C7H13Cl2Mo2NO6 (#2) | r2SCAN+rVV10 | E_hull: 160 meV per atom | atomisation energy per atom: 4.60 eV atom⁻¹ | theoretical density: 2.36 g/cm3
SnWO4 (#198) | r2SCAN | E_hull: 28 meV per atom | atomisation energy per atom: 5.76 eV atom⁻¹ | theoretical density: 6.10 g/cm3 | DFT+SOC formation energy: -1.983 eV atom⁻¹ [experimental value: SnWO4 (phase not stated): formation enthalpy = -1163 kJ/mol (298 K)]
KPb2I5 (#140) | r2SCAN+rVV10 | E_hull: 8 meV per atom | atomisation energy per atom: 2.77 eV atom⁻¹ | theoretical density: 5.96 g/cm3 | DFT+SOC formation energy: -0.897 eV atom⁻¹
PbZnUO5 (#15) | r2SCAN | E_hull: 47 meV per atom | atomisation energy per atom: 5.36 eV atom⁻¹ | theoretical density: 7.81 g/cm3 | DFT+SOC formation energy: -2.354 eV atom⁻¹
Sr5(BO3)3F (#62) | r2SCAN | E_hull: 3 meV per atom | atomisation energy per atom: 6.19 eV atom⁻¹ | theoretical density: 4.21 g/cm3
RbK2PaI8 (#10) | r2SCAN+rVV10 | E_hull: 66 meV per atom | atomisation energy per atom: 3.07 eV atom⁻¹ | theoretical density: 4.18 g/cm3 | DFT+SOC formation energy: -1.309 eV atom⁻¹
NbVO4 (C2/m) | r2SCAN+U | E_hull: 0.0 meV per atom | theoretical density: 4.49 g/cm3
Rb3Cu2Cl7 (#68) | r2SCAN+rVV10 | E_hull: 0.0 meV per atom | atomisation energy per atom: 3.26 eV atom⁻¹ | theoretical density: 3.39 g/cm3
Li2PbMnI6 (#146) | r2SCAN+U+rVV10 | E_hull: 37 meV per atom | theoretical density: 5.11 g/cm3 | DFT+SOC formation energy: -0.946 eV atom⁻¹
Rb2KTiCl6 (Immm) | r2SCAN+U+rVV10 | E_hull: 21 meV per atom | theoretical density: 2.61 g/cm3
Cs2CaPaS4 (#10) | r2SCAN+rVV10 | E_hull: 0.0 meV per atom | atomisation energy per atom: 4.82 eV atom⁻¹ | theoretical density: 4.61 g/cm3 | DFT+SOC formation energy: -1.948 eV atom⁻¹
GaCr3TiSe8 (R3m) | r2SCAN | E_hull: 0.0 meV per atom | atomisation energy per atom: 3.88 eV atom⁻¹ | theoretical density: 5.29 g/cm3
Cs2KErF6 (#87) | r2SCAN (remark: 4f levels left out) | E_hull: 0.0 meV per atom | theoretical density: 4.71 g/cm3
TlNiInBr6 (#149) | r2SCAN+U+rVV10 | E_hull: 41 meV per atom | theoretical density: 5.00 g/cm3 | DFT+SOC formation energy: -0.826 eV atom⁻¹
CsNaAl2Br8 (R-3) | r2SCAN+rVV10 | E_hull: 0.0 meV per atom | atomisation energy per atom: 3.33 eV atom⁻¹ | theoretical density: 3.65 g/cm3
Rb4CeSc3Te8 (#166) | r2SCAN+rVV10 | E_hull: 18 meV per atom | atomisation energy per atom: 4.03 eV atom⁻¹ | theoretical density: 4.83 g/cm3
YO(OH) (#11) | r2SCAN | E_hull: 0.0 meV per atom | atomisation energy per atom: 5.90 eV atom⁻¹ | theoretical density: 4.58 g/cm3
RbHPO3F (#14) | r2SCAN | E_hull: 0.0 meV per atom | atomisation energy per atom: 4.55 eV atom⁻¹ | theoretical density: 2.88 g/cm3
LaInTeO6 (#149) | r2SCAN | E_hull: 13 meV per atom | atomisation energy per atom: 5.00 eV atom⁻¹ | theoretical density: 6.11 g/cm3 | DFT+SOC formation energy: -2.140 eV atom⁻¹
NaCuAsO4 (#14) | r2SCAN | E_hull: 0.0 meV per atom | atomisation energy per atom: 4.15 eV atom⁻¹ | theoretical density: 4.46 g/cm3
Na2Sc2TiSe6 (#12) | r2SCAN | E_hull: 26 meV per atom | atomisation energy per atom: 4.40 eV atom⁻¹ | theoretical density: 4.13 g/cm3
Pb4MnSb6S14 (P21/c) | r2SCAN | E_hull: 3 meV per atom | atomisation energy per atom: 3.34 eV atom⁻¹ | theoretical density: 5.42 g/cm3 | DFT+SOC formation energy: -0.450 eV atom⁻¹ [experimental value: density = 5.612 g/cm³ (monoclinic, calculated from X-ray cell)]
CaP6N12H4 (#64) | r2SCAN | E_hull: 0.0 meV per atom | atomisation energy per atom: 4.56 eV atom⁻¹ | theoretical density: 2.80 g/cm3
rock-salt CdS | r2SCAN | E_hull: 80 meV per atom | atomisation energy per atom: 2.74 eV atom⁻¹ | theoretical density: 5.92 g/cm3 [experimental value: CdS (P63mc): cohesive energy = 538 kJ/mol (heats of formation); CdS (hexagonal, P63mc): density = 4.82 g/cm³ (298 K)]